Calculated properties

monoclinic Ag2Au3Zn4 (C2/m) / r2SCAN / volume of the conventional unit cell: 284.9 Å³ / number of formula units Z: 2
hexagonal Ti2CdC (P63/mmc) / HSE06 / cell volume (Z = 2): 118.6 Å³
NbMo4CuAl2 (Pm) / r2SCAN+D3(BJ) / unit cell volume: 120.2 Å³ / number of atoms in the cell: 8
tetragonal VCoGe2 (P4/nmm) / GAM / unit-cell volume (Z = 2): 104.6 Å³
monoclinic InAl3N3P (Pm) / PET-OMAD-S (machine-learned potential) / unit-cell volume: 109.7 Å³ / number of atoms in the cell: 8 / volume per atom: 13.72 Å³
monoclinic LiPaU2S4 (P2/m) / r2SCAN / conventional cell volume: 168.5 Å³ / number of formula units Z: 1
La2NiSi (P21/m) / r2SCAN / unit cell volume (Z = 2): 193.0 Å³
cubic NbCd3 (Pm-3m) / HSE06 / unit cell volume: 78.33 Å³ / number of formula units Z: 1
Bi4Ta18O13 (P4/mmm) / r2SCAN / conventional cell volume (35 atoms): 548.1 Å³
monoclinic InPd2SnBi (C2/m) / PBEsol / cell volume: 441.6 Å³ / number of formula units Z: 4
tetragonal BaPtSi3 (I4mm) / PBEsol / cell volume (Z = 2): 191.7 Å³
monoclinic TiSnSi8C10 (Pm) / MACE-MPA-0+D3(BJ) (machine-learned potential) / cell volume V: 221.4 Å³ / number of atoms in the cell: 20
trigonal Hg4SSe3 (P3m1) / r2SCAN / conventional cell volume: 229.5 Å³ / number of formula units Z: 1 / volume per atom: 28.68 Å³
monoclinic Na6LiCd (C2/m) / r2SCAN / cell volume V (Z = 2): 508.6 Å³ / volume per atom: 31.79 Å³
tetragonal SrCu2S2 (I4/mmm) / PBEsol / cell volume V (10 atoms): 172.0 Å³
tetragonal Cu2InBSe4 (I-4) / r2SCAN / unit cell volume: 329.3 Å³ / number of atoms in the cell: 16 / volume per atom: 20.58 Å³
monoclinic Cs2InNbSe4 (C2) / r2SCAN+rVV10 / unit cell volume (16 atoms): 613.0 Å³
orthorhombic CaGeO3 perovskite / HSE06 / conventional cell volume: 206.6 Å³ / number of atoms in the cell: 20 / volume per atom: 10.33 Å³
Sc3InN4 (P-43m) / PET-OMat-S (machine-learned potential) / conventional cell volume: 120.0 Å³ / number of formula units Z: 1
hexagonal SrCd6Zn4 (P-6m2) / HSE06 / cell volume V: 238.0 Å³ / number of formula units Z: 1 / volume per atom: 21.64 Å³
trigonal InBNSb (P3m1) / r2SCAN / unit cell volume (4 atoms): 69.58 Å³ / volume per atom: 17.39 Å³
orthorhombic CoPdGe (Cmcm) / PBEsol / cell volume: 158.6 Å³ / number of atoms in the cell: 12 / volume per atom: 13.22 Å³
hexagonal La3Rh2PdIn3 (P-62m) / r2SCAN / unit cell volume (9 atoms): 211.4 Å³ / volume per atom: 23.49 Å³
orthorhombic Sc2AlN3 (Imm2) / r2SCAN / cell volume V: 1736 Å³ / number of formula units Z: 26
monoclinic CdCoP2O7 (C2) / r2SCAN+U / conventional cell volume: 253.4 Å³ / number of atoms in the cell: 22
tetragonal InGa2AlP4 (I-42m) / SevenNet-0 (machine-learned potential) / cell volume V: 353.3 Å³ / number of formula units Z: 2
CuAg3Ge2S6 (P1) / HSE06 / unit-cell volume: 257.0 Å³ / number of formula units Z: 1
orthorhombic ScVB4 (Pmmm) / PBE / unit-cell volume: 52.89 Å³ / number of formula units Z: 1
tetragonal Cu6TiMoSe8 (P-42m) / r2SCAN / unit-cell volume (Z = 1): 350.9 Å³ / volume per atom: 21.93 Å³
tetragonal RbHfTa16Bi2 (P4mm) / r2SCAN / unit-cell volume (20 atoms): 403.8 Å³
rhombohedral Ca2AuN (R-3m) / r2SCAN / unit cell volume (hexagonal axes): 241.8 Å³ / number of formula units Z: 3
monoclinic Fe3Ni2Au3 (P2/m) / PET-OMat-S (machine-learned potential) / volume of the unit cell (8 atoms): 111.7 Å³